Calculated properties

TiAuIn (F-43m, #216), temperature: 600, bands: hse06, carriers: electrons, doping: 19 by AMSET without the carriers' screening of phonons (r2SCAN's bands fitted to HSE06's, with spin-orbit coupling) → Seebeck coefficient with 10¹⁹ electrons per cm³ at 600 K by AMSET -444 μV/K, peak power factor with electrons at 600 K by AMSET 77.3 μW/(cm K²), peak power factor with electrons at 600 K by AMSET along the best axis 77.3 μW/(cm K²), ratio of the best axis's peak power factor with electrons at 600 K by AMSET to the worst axis's at that doping 1.0, peak figure of merit with electrons at 600 K for an assumed lattice 1.98